First-principles data

monoclinic ZnAl4O7 (space group C2/c) by r2SCAN meta-GGA → CBM effective mass 0.42 m0
monoclinic CsHTe (space group P2_1/m) by DFT-LDA → CBM effective mass 0.33 m0
cubic CsKTa2O6 (space group Fm-3m) by r2SCAN meta-GGA → CBM effective mass 0.42 m0
monoclinic In3GaTeSe2S (space group Pm) by DFT (PBEsol) (remark: doubtful: it relaxed to a cell whose proportions differ from the given one's by over 8%) → CBM effective mass 0.29 m0
monoclinic Ba2YV3O11 (space group P2_1/c) by r2SCAN meta-GGA → CBM effective mass 6.60 m0
monoclinic K3Ba2NpO6 (space group C2/m) by r2SCAN meta-GGA → CBM effective mass 11.00 m0
Tl2Pb2S3 (space group C2/m) by vdW-DF-cx (remark: doubtful: the gap is so narrow that the bands may be inverted) → CBM effective mass 0.18 m0
tetragonal PbCdSe2 (space group I-42d) by r2SCAN meta-GGA → CBM effective mass 0.48 m0
cubic Li3PTe4 (space group P-43m) by r2SCAN meta-GGA → CBM effective mass 0.71 m0
monoclinic C18H12Cl4 (space group P2_1/c) by r2SCAN+rVV10 → CBM effective mass 4.30 m0
trigonal TlMnIO6 (space group P312) by r2SCAN meta-GGA → CBM effective mass 2.30 m0
monoclinic MgAl6O10 (space group Cm) by r2SCAN meta-GGA → CBM effective mass 0.58 m0